| formula | symmetry | theory | result |
|---|---|---|---|
| InAl2P2As | I-4m2 | DFT (r2SCAN) | unit-cell volume 274.8 Å³; number of atoms in the cell 12; volume per atom 22.90 Å³ |
| tetragonal YPd<sub>14</sub>Bi | P4/mmm, tetragonal | DFT (r2SCAN) | unit cell volume 256.3 Å³; number of formula units Z 1 |
| rhombohedral ordered Cs<sub>0.5</sub>Li<sub>0.5</sub>Cl<sub>0.5</sub>I<sub>0.5</sub> | R3m, rhombohedral | DFT (PBE) | volume of the conventional unit cell (hexagonal axes) 425.4 Å³; number of atoms in the cell 12 |
| trigonal Rb<sub>2</sub>KNb<sub>3</sub>O<sub>9</sub> | P3m1, trigonal | OFR2 | volume of the unit cell 199.3 Å³; number of atoms in the cell 15 |
| orthorhombic CaCeHfPN<sub>5</sub> | Fmmm, orthorhombic | DFT (r2SCAN) | volume of the conventional unit cell (72 atoms) 856.1 Å³ |
| rhombohedral Ta<sub>2</sub>BeNb<sub>3</sub> | R-3m, rhombohedral | hybrid DFT (HSE06) | unit-cell volume (hexagonal axes, 18 atoms) 302.5 Å³ |
| hexagonal Ru<sub>2</sub>PtNi | P-6m2, hexagonal | r2SCAN+rVV10 | unit-cell volume (Z = 1) 53.16 Å³; volume per atom 13.29 Å³ |
| Ge3Sn | P-3m1 | DFT (r2SCAN) | cell volume 206.5 Å³; number of formula units Z 2; volume per atom 25.82 Å³ |